First-principles data

## BaGeS3 (P21/c, no. 14)
r2SCAN+rVV10 shifted to the HSE06 gap results
absorption threshold for vertical transitions at α = 1 μm⁻¹: 3.20 eV
theoretical optical absorption onset relative to Eg: 0.28 eV
absorption threshold for vertical transitions at α = 10 μm⁻¹: 3.55 eV
direct-transition absorption coefficient α(589 nm): 0.00 per μm
η_max of an ideal 0.5 μm thick solar cell (direct transitions only): 2.7 %

## O6PuRb3Tl2 (C2/m, no. 12)
r2SCAN shifted to the HSE06 gap results
absorption threshold for vertical transitions at α = 1 μm⁻¹: 3.05 eV
theoretical optical absorption onset relative to Eg: 0.24 eV
absorption threshold for vertical transitions at α = 10 μm⁻¹: 3.33 eV
direct-transition absorption coefficient α(589 nm): 0.00 per μm
η_max of an ideal 0.5 μm thick solar cell (direct transitions only): 3.9 %

## O5Sc2Zn2 (R3m, no. 160)
r2SCAN shifted to the HSE06 gap results
absorption threshold for vertical transitions at α = 1 μm⁻¹: 4.27 eV
theoretical optical absorption onset relative to Eg: 0.01 eV
absorption threshold for vertical transitions at α = 10 μm⁻¹: 5.47 eV
direct-transition absorption coefficient α(589 nm): 0.00 per μm
η_max of an ideal 0.5 μm thick solar cell (direct transitions only): 0.0 %

## As3BaF15 (P212121, no. 19)
r2SCAN shifted to the HSE06 gap results
absorption threshold for vertical transitions at α = 1 μm⁻¹: 7.22 eV
theoretical optical absorption onset relative to Eg: 0.13 eV
absorption threshold for vertical transitions at α = 10 μm⁻¹: 7.32 eV
direct-transition absorption coefficient α(589 nm): 0.00 per μm
η_max of an ideal 0.5 μm thick solar cell (direct transitions only): 0.0 %